DFT results

PBEsol predicts that ordered ZnS0.5Se0.5 (space group P3m1, no. 156) has a lowest Γ-point phonon frequency excluding acoustic modes (imaginary reported as negative) of 35.62 1/cm and a relative permittivity εr (electronic contribution, averaged over directions) of 6.710.